First-principles data

We ran r²SCAN+rVV10 on TiHSeBr [R3m, no. 160] and found that its layer strain when freed is 0.0 %, its layer spacing in the crystal is 6.76 Å and its shortest contact between layers is 3.80 Å.